r²SCAN run on SrZnS₂O₈ (R3̄) finished: r.m.s. amplitude of thermal vibration of O along the c-axis at T = 298 K = 0.110 angstrom, root-mean-square displacement of oxygen perpendicular to the c axis at 298 K = 0.097 angstrom
r²SCAN run on Y₂CaSi₂S₈ (Cc) finished: √⟨u_a²⟩ of Ca at 298 K = 0.146 angstrom, u_rms(Ca) along b at 298 K = 0.133 angstrom, r.m.s. amplitude of thermal vibration of Ca along the c-axis at T = 298 K = 0.132 angstrom, √⟨u_a²⟩ of Y at 298 K = 0.110 angstrom, u_rms(Y) along b at 298 K = 0.123 angstrom, r.m.s. amplitude of thermal vibration of Y along the c-axis at T = 298 K = 0.109 angstrom
r²SCAN run on silver bismuth tin sulfide (Ag₃Bi₃SnS₈) (R3̄m) finished: r.m.s. amplitude of thermal vibration of Ag along the c-axis at T = 298 K = 0.135 angstrom, root-mean-square displacement of silver perpendicular to the c axis at 298 K = 0.160 angstrom, r.m.s. amplitude of thermal vibration of Bi along the c-axis at T = 298 K = 0.132 angstrom, root-mean-square displacement of bismuth perpendicular to the c axis at 298 K = 0.105 angstrom, r.m.s. amplitude of thermal vibration of Sn along the c-axis at T = 298 K = 0.109 angstrom, root-mean-square displacement of tin perpendicular to the c axis at 298 K = 0.099 angstrom
r2SCAN+rVV10 run on Ba3ThSe7 (Imm2) finished: √⟨u_a²⟩ of Ba at 298 K = 0.113 angstrom, u_rms(Ba) along b at 298 K = 0.104 angstrom, r.m.s. amplitude of thermal vibration of Ba along the c-axis at T = 298 K = 0.113 angstrom, √⟨u_a²⟩ of Th at 298 K = 0.083 angstrom, u_rms(Th) along b at 298 K = 0.086 angstrom, r.m.s. amplitude of thermal vibration of Th along the c-axis at T = 298 K = 0.086 angstrom